{"formula": "ZnAl₂Te₄", "sg": "#82", "case": "bands: r2scan, direction: fastest, kelvin: 300, field: 100, length: 50", "xc": "Monte Carlo on r²SCAN's valleys", "peak electron drift velocity [10⁷ cm/s]": 0.68, "field E at which electron vd reaches 90% of v_max [kV/cm]": 68, "electron velocity roll-off from the peak field Ep to 2E_p [%]": 12, "electron drift velocity vd at E = 100 kV/cm [10⁷ cm/s]": 0.68, "mean electron energy ⟨E⟩ (F = 100 kV/cm) [eV]": 0.174, "transient electron drift velocity averaged over the initial 50 nm at 100 kV/cm [10⁷ cm/s]": 0.72}